{"formula": "MgB2C2", "sg": "Pnnm, No. 58", "xc": "r²SCAN+SOC", "intrinsic thermopower at 900 K [μV/K]": -203}
{"formula": "Sr2Ge2Se5", "sg": "P21/c, No. 14", "case": "interstitial H atom, in the growth regime where the defect forms most readily", "xc": "r²SCAN+rVV10 with HSE06 band edges", "remark": "further charges may be stable", "formation energy (E_F = E_g/2) [eV]": 1.27}
{"formula": "C substituting for Si at the Si(110)/SiO2 interface (abrupt model)", "case": "at a coverage of 1.59 × 10¹⁴ atoms cm⁻²", "xc": "HSE06", "remark": "an idealized interface; this method failed its lab check", "impurity energy at the interface relative to the Si interior [eV]": -0.31, "upward shift of the SiO2 band edges relative to silicon caused by the dopant [eV]": 0.04}
{"formula": "Rh4Mn3LaO12", "sg": "Im-3, No. 204", "xc": "HSE06", "computed E_g^dir [eV]": 2.35}
{"formula": "ZnRu2V", "sg": "Fm-3m, No. 225", "xc": "r²SCAN", "unscreened free-carrier plasma energy ħω_p [eV]": 4.89, "ħω of the lowest plasmon [eV]": 10.58, "solar-weighted absorptance of an optically thick sample [%]": 37, "luminous transmittance of a 10 nm thick film [%]": 6, "mean imaginary part of the interband dielectric function from 800 to 2500 nm": 14}
{"formula": "Al5AgCo4", "sg": "P4/mmm, No. 123", "xc": "LDA", "mean density of states in a window of roughly ±0.2 eV centred on E_F [states/eV per atom]": 0.504}
{"formula": "PdNiSr2O5", "sg": "Cmc21, No. 36", "xc": "r²SCAN+U", "elastic stiffness C44 [GPa]": 55.3, "elastic stiffness C55 [GPa]": 36.1, "elastic stiffness C66 [GPa]": 47.1}
{"formula": "Ni(UO2)2(PO4)2·12H2O", "sg": "P-1, No. 2", "xc": "r²SCAN+U+rVV10", "electric field gradient V_zz at Ni [×10²¹ V/m²]": -1.19, "asymmetry parameter of the electric field gradient at Ni": 0.77, "magnitude of the Ni quadrupole coupling constant [MHz]": 4.67, "Ni NQR frequency ν_NQR (highest line) [MHz]": 2.55, "electric field gradient V_zz at P [×10²¹ V/m²]": 0.37, "asymmetry parameter of the electric field gradient at P": 0.45}
{"formula": "FeGeOTe", "sg": "P4/nmm, No. 129", "xc": "r²SCAN", "electric field gradient V_zz at O [×10²¹ V/m²]": -4.20, "asymmetry parameter of the electric field gradient at O": 0.06, "magnitude of the O quadrupole coupling constant [MHz]": 2.60, "O NQR frequency ν_NQR (highest line) [MHz]": 0.780}
{"formula": "La2YMg6", "sg": "P6/mmm", "case": "(0001) surface, ending in La2Y over 6 Mg and, on the other side, ending in 6 Mg over La2Y", "xc": "r²SCAN", "avg. surface energy γ_s [J/m²]": 0.91, "isotropic part of the mean tensile surface stress [N/m]": 0.6}
{"formula": "Ba7Zr(BO3)6", "sg": "R-3", "case": "Ho on Ba's site, site 3a at 0 0 0, in the growth that favours it most", "xc": "r²SCAN with HSE06 band edges", "remark": "further charges may be stable", "E_f(q = +1, E_F = E_VBM) [eV]": -3.74}
{"formula": "IrTbGe2", "sg": "Immm, No. 71", "xc": "r²SCAN", "remark": "metallic, and in good metals electrons carry most of the heat", "B/G": 2.18, "P-wave velocity V_P [km/s]": 4.47, "transverse acoustic velocity [km/s]": 2.39, "mean sound velocity v_m [km/s]": 2.67, "T_D [K]": 298, "κ_min [W m⁻¹ K⁻¹]": 0.72}
{"formula": "Ga4AgCu", "sg": "P4/mmm, No. 123", "xc": "r²SCAN", "shear modulus [GPa]": 27.2, "Young's modulus E [GPa]": 73.2, "Poisson coefficient": 0.34, "volumetric mass density [g/cm³]": 7.13, "inverse volume compressibility [GPa]": 77.7, "elastic anisotropy (universal index)": 0.69}
{"formula": "Au2Mg5Sr", "sg": "Immm, No. 71", "xc": "r²SCAN", "computed band gap E_g [eV]": 0.00}
{"formula": "Fe2La2SrO7", "sg": "I4mm, No. 107", "xc": "r²SCAN+U", "shortest Fe–O bond length [Å]": 1.95, "shortest La–O bond length [Å]": 2.35, "shortest Sr–O bond length [Å]": 2.41}
{"formula": "Y2Pd3Pt3", "sg": "Pmmm", "xc": "r²SCAN", "N(E_F) [per eV per atom]": 0.56}
{"formula": "Y3Pd3Ga8", "sg": "C2/m", "xc": "r²SCAN", "width of the hyperbolic region [eV]": 0.00, "mean imaginary part of the interband dielectric function from 800 to 2500 nm": 43}
{"formula": "Ag6LaF12", "sg": "R-3, No. 148", "xc": "r²SCAN", "4d-projected electron count per Ag site in the occupied bands": 9.6, "Ag 4d-band center vs. VBM (occupied states) [eV]": -1.87, "5d-projected electron count per La site in the occupied bands": 0.9, "La 5d-band center vs. VBM (occupied states) [eV]": -4.30, "4f-projected electron count per La site in the occupied bands": 0.2, "La 4f-band center vs. VBM (occupied states) [eV]": -3.34}
{"formula": "MoBeF5", "sg": "C2/c, No. 15", "xc": "r²SCAN+U", "ΔE_hull [meV per atom]": 14, "volumetric mass density [g/cm³]": 3.58}
{"formula": "InTeS", "sg": "Cmcm, No. 63", "case": "under 3 GPa pressure", "xc": "HISS", "softest optical mode frequency at q = 0 (negative if unstable) [cm-1]": -59.93}
{"formula": "MgNiPtIn", "sg": "F-43m", "xc": "r²SCAN", "wavelength of the reflectance dip [nm]": 650, "R at the reflectance dip [%]": 48}
{"formula": "non-crystalline Si64N9H27 (at.%, ρ = 2.388 g/cm³)", "xc": "r²SCAN+rVV10", "remark": "a learned potential made the glass; this method failed its lab check; its conductivities tend to be low", "k_AF (T = 300 K) [W m⁻¹ K⁻¹]": 0.631, "thermal diffusivity at 300 K [mm²/s]": 0.326}
{"formula": "InB4N2As3", "sg": "R3m, No. 160", "xc": "r²SCAN+rVV10", "volumetric mass density [g/cm³]": 5.459, "average nearest-neighbor distance ⟨d_NN⟩ [Å]": 1.871, "a [Å]": 2.999, "lattice parameter c [Å]": 48.13, "average As-site bond length (first coordination sphere) [Å]": 1.968}
{"formula": "GeV4Se4S4", "sg": "F-43m, No. 216", "xc": "r²SCAN", "incompressibility [GPa]": 53}